DFT results

AlAu₂ [#194] was studied in DFT (PBEsol), where its unit cell volume equals 97.68 Å³ and its number of atoms in the cell equals 6.
Within DFT (PBEsol), LaNiSnSi [Cmcm] is found to have a unit cell volume (16 atoms) of 322.7 Å³.
Within r2SCAN meta-GGA, GaNb₄C₂ [#63] is found to have a unit cell volume (28 atoms) of 390.6 Å³.
Within PET-OMat-S (machine-learned potential), Ba3PbCa4Te8 [I4/mmm] is found to have a unit cell volume (Z = 2) of 1216 Å³.
6H-SiC [#186] was studied in PET-OMat-S (machine-learned potential), where its unit cell volume equals 125.8 Å³ and its number of atoms in the cell equals 12.
TaTiBa₂O₆ [#225] was studied in r2SCAN meta-GGA, where its unit cell volume equals 532.0 Å³ and its number of formula units Z equals 4.
Within r2SCAN meta-GGA, BiSr₂KO₅ [#71] is found to have a unit cell volume (Z = 2) of 305.9 Å³.
SnGaZnSb₃ [#44] was studied in r2SCAN+SOC, where its unit cell volume equals 369.0 Å³, its number of atoms in the cell equals 12 and its volume per atom equals 30.75 Å³.
SrSnSe2 [Cm] was studied in r2SCAN meta-GGA, where its unit cell volume equals 239.8 Å³ and its number of formula units Z equals 2.
Within EAM (force field), NiFePd₂Co₆ [#38] is found to have a unit cell volume of 239.8 Å³, a number of atoms in the cell of 20 and a volume per atom of 11.99 Å³.
ScNa₃I₆ [#225] was studied in DFT (PBEsol), where its unit cell volume (Z = 4) equals 1591 Å³ and its volume per atom equals 39.79 Å³.
NbN [#109] was studied in DFT (PBE), where its unit cell volume equals 87.63 Å³ and its number of atoms in the cell equals 8.
Within r2SCAN meta-GGA, PaLaN₂Se [#99] is found to have a unit cell volume (5 atoms) of 110.5 Å³.
Within r2SCAN meta-GGA, Co2SiP [P21/c] is found to have a unit cell volume (16 atoms) of 180.8 Å³ and a volume per atom of 11.30 Å³.
ordered Sr₀.₂₅Ca₀.₇₅F₂ [#221] was studied in MACE-MPA-0 (machine-learned potential), where its unit cell volume (12 atoms) equals 177.9 Å³.
In₂Ag₂SSe₃ [#5] was studied in optPBE-vdW, where its unit cell volume equals 452.8 Å³, its number of formula units Z equals 2 and its volume per atom equals 28.30 Å³.